DFT results

r2SCAN shifted to the HSE06 gap run on Fr4TcO5 [I4] finished: ordinary refractive index at 589 nm = 2.39, refractive index at 589 nm for light polarized along c = 1.95
r2SCAN+rVV10 shifted to the HSE06 gap run on Rh₂TeSeBr₂ [#8] finished: refractive index at 589 nm nearly normal to the bc plane = 3.68, refractive index along the b axis at 589 nm = 4.28, 589 nm refractive index for polarization 8° off the c-axis = 4.40
r2SCAN shifted to the HSE06 gap + SOC run on BiSr₄PO [#107] finished: ordinary refractive index at 589 nm = 3.13, refractive index at 589 nm for light polarized along c = 3.12
r2SCAN shifted to the HSE06 gap run on YCuF6 [R-3] finished: ordinary refractive index at 589 nm = 1.60, refractive index at 589 nm for light polarized along c = 1.62
r2SCAN+rVV10 shifted to the HSE06 gap run on K2Zr7Cl18 [P-1] finished: 589 nm refractive index for polarization 33° off the c-axis = 2.07, refractive index at 589 nm for light polarized at 13° to a = 2.15, n (λ = 589 nm, E at 26° to b) = 2.24
r2SCAN shifted to the HSE06 gap run on In₉RbCs₂ [#119] finished: ordinary refractive index at 589 nm = 3.57, refractive index at 589 nm for light polarized along c = 4.40
r2SCAN+rVV10 shifted to the HSE06 gap run on SnMnZnCuSe₄ [#82] finished: ordinary refractive index at 589 nm = 2.75, refractive index at 589 nm for light polarized along c = 3.09
r2SCAN shifted to the HSE06 gap run on MoSi2-type Al₂Os finished: ordinary refractive index at 589 nm = 4.20, refractive index at 589 nm for light polarized along c = 4.38
r2SCAN shifted to the HSE06 gap run on Y₃SbO₇ [#2] finished: refractive index at 589 nm for light polarized at 51° to a = 1.94, 589 nm refractive index for polarization 30° off the c-axis = 1.94, n (λ = 589 nm, E at 31° to b) = 1.96
r2SCAN+rVV10 shifted to the HSE06 gap run on Cm2SeCl4 [C2/c] finished: refractive index along the b axis at 589 nm = 2.12, refractive index at 589 nm for light polarized at 11° to a = 2.15, 589 nm refractive index for polarization 18° off the c-axis = 2.21
r2SCAN shifted to the HSE06 gap run on CaAsP [#9] finished: refractive index at 589 nm for light polarized at 43° to a = 3.61, 589 nm refractive index for polarization 18° off the c-axis = 3.89, refractive index along the b axis at 589 nm = 4.06
r2SCAN shifted to the HSE06 gap + SOC run on uranyl tellurite [#57] finished: refractive index at 589 nm for light polarized along a = 2.13, refractive index along the b axis at 589 nm = 2.11, refractive index at 589 nm for light polarized along c = 2.24; vs observed: UTeO5 (schmitterite, Pca21): refractive index 2.05 (at 589 nm, middle principal value)
r2SCAN+rVV10 shifted to the HSE06 gap run on Ni(IO₃)₂·4H₂O [#14] finished: refractive index along the b axis at 589 nm = 1.75, refractive index at 589 nm for light polarized at 21° to a = 1.79, 589 nm refractive index for polarization 31° off the c-axis = 1.84
r2SCAN shifted to the HSE06 gap run on La₂CaGeO₆ [#148] finished: ordinary refractive index at 589 nm = 2.02, refractive index at 589 nm for light polarized along c = 1.96
r2SCAN shifted to the HSE06 gap run on nickel disulfide [#58] finished: refractive index at 589 nm for light polarized along a = 3.77, refractive index along the b axis at 589 nm = 3.38, refractive index at 589 nm for light polarized along c = 3.41
r2SCAN+rVV10 shifted to the HSE06 gap run on C6H14N2 [P21/c] finished: refractive index at 589 nm for light polarized at 28° to a = 1.62, refractive index along the b axis at 589 nm = 1.62, 589 nm refractive index for polarization 20° off the c-axis = 1.67